Task: estimate the r²SCAN result for Li$_3$MgHf$_8$Zr$_4$N$_{16}$ in P4/mmm.
Answer: volume 11.3 Å^3/atom

Q: What does PBEsol give for Sc2AuIn8 in P4/mmm?
A: The volume is 22.5 Å^3/atom.